DFT results

Task: estimate the MACE-MPA-0 (machine-learned potential) result for CrHgSr₂S₄ (P4/mmm, No. 123).
Answer: unit cell volume 231.9 Å³ and number of atoms in the cell 8

Q: What does PBE give for Fe₆V₆NbC₈ (P6/m, No. 175)?
A: The unit cell volume is 200.1 Å³ and the number of atoms in the cell is 21.

Q: What does MACE-MPA-0 (machine-learned potential) give for InRh₂Ti (Fm3̄m, No. 225)?
A: The unit cell volume (Z = 4) is 255.9 Å³.

Q: What does PBEsol give for MgMnO2 (P3m1) (remark: not the ground state)?
A: The unit cell volume (Z = 1) is 50.43 Å³.

Q: What does r2SCAN give for TcW₁₂Al₇O₄₈ (P1, No. 1)?
A: The unit cell volume (68 atoms) is 1061 Å³.

Task: estimate the r2SCAN result for Pd₃RuLa₂As₄ (P4̄m2, No. 115).
Answer: unit cell volume 193.9 Å³ and number of atoms in the cell 10

Q: What does SevenNet-0 (machine-learned potential) give for ReNaF₆ (Fm3̄m, No. 225)?
A: The unit cell volume (Z = 4) is 616.6 Å³ and the volume per atom is 19.27 Å³.

Task: estimate the rev-vdW-DF2 result for Ge2NCl (Pmn21).
Answer: unit cell volume 142.4 Å³ and number of formula units Z 2

Task: estimate the PBEsol result for LaFe2Si (R-3m).
Answer: unit cell volume (hexagonal axes) 213.2 Å³ and number of atoms in the cell 12

Q: What does r2SCAN0 give for sodium ditungstate (Cmce, No. 64)?
A: The unit cell volume is 1245 Å³, the number of formula units Z is 8 and the volume per atom is 14.15 Å³.

Task: estimate the r2SCAN+rVV10 result for NaSr4Ni6Zn2Si (P-3m1).
Answer: unit cell volume 320.9 Å³ and number of atoms in the cell 14

Task: estimate the SevenNet-l3i5 (machine-learned potential) result for AlCsSiO₄ (P6₃, No. 173).
Answer: unit cell volume (Z = 2) 232.5 Å³

Task: estimate the r2SCAN+D4 result for Si₂N₂H₃Cl₁₃ (P1, No. 1).
Answer: unit cell volume 490.8 Å³, number of atoms in the cell 20 and volume per atom 24.54 Å³

Q: What does PET-OMAD-S (machine-learned potential) give for AgCu7O4 (P2/m)?
A: The unit cell volume is 156.4 Å³ and the number of atoms in the cell is 12.

Task: estimate the r2SCAN result for Sc₂NF (R3̄m, No. 166).
Answer: unit cell volume (hexagonal axes) 147.8 Å³ and number of formula units Z 3

Task: estimate the GFN1-xTB (tight binding) result for tin (I4/mmm, No. 139).
Answer: unit cell volume (8 atoms) 289.9 Å³

Task: estimate the SevenNet-l3i5 (machine-learned potential) result for NbHfCN (P3m1, No. 156).
Answer: unit cell volume 46.96 Å³ and number of atoms in the cell 4

Q: What does WC give for octalithium plumbate (R3̄, No. 148)?
A: The unit cell volume (hexagonal axes) is 424.5 Å³, the number of formula units Z is 3 and the volume per atom is 9.434 Å³.

Task: estimate the PW91 result for C40 tantalum digermanide.
Answer: unit cell volume 149.2 Å³ and number of formula units Z 3

Q: What does r2SCAN give for Al₃Pt₂Sr (P6/mmm, No. 191)?
A: The unit cell volume is 112.9 Å³, the number of formula units Z is 1 and the volume per atom is 18.81 Å³.

Q: What does PET-OMat-S (machine-learned potential) give for ordered Mg₀.₅Hg₀.₅SnAs₂ (I4̄, No. 82)?
A: The unit cell volume (16 atoms) is 467.4 Å³.

Task: estimate the r2SCAN result for NaSrInO3 (C2/m).
Answer: unit cell volume 328.8 Å³, number of formula units Z 4 and volume per atom 13.70 Å³

Q: What does PET-OMat-S (machine-learned potential) give for Ba2SiTe4 (P21/m)?
A: The unit cell volume (Z = 2) is 545.8 Å³ and the volume per atom is 38.98 Å³.

Q: What does r2SCAN+rVV10 give for Mg2Ti2Se5 (C2/m)?
A: The unit cell volume (Z = 2) is 377.5 Å³.